Calculated properties

monoclinic BaMo8O24Sr7 (P2) was studied in r2SCAN+U, where its largest spin magnetic moment in an atom-centered sphere equals 1.03 Bohr magnetons, its mean spin-splitting energy over the uppermost 1 eV of the occupied bands equals 0.010 eV, its splitting between spin-up and spin-down bands averaged over the bottom 1 eV of empty states equals 0.003 eV and its energy of the most stable non-altermagnetic spin configuration with respect to the most stable altermagnetic one equals 3.2 meV per magnetic atom. tetragonal O6RhSr2Zn (I4/m) was studied in r2SCAN, where its largest spin magnetic moment in an atom-centered sphere equals 1.24 Bohr magnetons. Within r2SCAN, Ba4HfRu3O12 (R-3m) is found to have a largest spin magnetic moment in an atom-centered sphere of 1.12 Bohr magnetons. Within r2SCAN+U, trigonal Ag2AlFeO4 (P-3m1) is found to have a largest spin magnetic moment in an atom-centered sphere of 3.97 Bohr magnetons. rhombohedral Fe6Ge4Zr (R-3m) was studied in r2SCAN, where its largest spin magnetic moment in an atom-centered sphere equals 2.72 Bohr magnetons and its energy of the most stable non-altermagnetic spin configuration with respect to the most stable altermagnetic one equals -305 meV per magnetic atom. Within r2SCAN+U, orthorhombic Cl2FFe (Pnna) is found to have a largest spin magnetic moment in an atom-centered sphere of 3.91 Bohr magnetons, a mean spin-splitting energy over the uppermost 1 eV of the occupied bands of 0.048 eV, a splitting between spin-up and spin-down bands averaged over the bottom 1 eV of empty states of 0.024 eV and an energy of the most stable non-altermagnetic spin configuration with respect to the most stable altermagnetic one of 1.1 meV per magnetic atom. Within r2SCAN+rVV10, rhombohedral Ce3LiRb4Te8 (R-3m) is found to have a largest spin magnetic moment in an atom-centered sphere of 0.66 Bohr magnetons. Within r2SCAN, monoclinic Al3C3Cr2Ti4 (C2/c) is found to have a largest spin magnetic moment in an atom-centered sphere of 1.29 Bohr magnetons and an energy of the most stable non-altermagnetic spin configuration with respect to the most stable altermagnetic one of -80 meV per magnetic atom. monoclinic Ca2O6RhSn (P2_1/c) was studied in r2SCAN, where its largest spin magnetic moment in an atom-centered sphere equals 0.50 Bohr magnetons and its energy of the most stable non-altermagnetic spin configuration with respect to the most stable altermagnetic one equals -10 meV per magnetic atom. rhombohedral Cu2PdTi2Zn2 (R-3m) was studied in r2SCAN, where its largest spin magnetic moment in an atom-centered sphere equals 0.57 Bohr magnetons. Within r2SCAN, Ca2Y (Cmcm) is found to have a largest spin magnetic moment in an atom-centered sphere of 0.39 Bohr magnetons. Within r2SCAN, monoclinic CMn2Si2Sr2 (C2/m) is found to have a largest spin magnetic moment in an atom-centered sphere of 2.65 Bohr magnetons.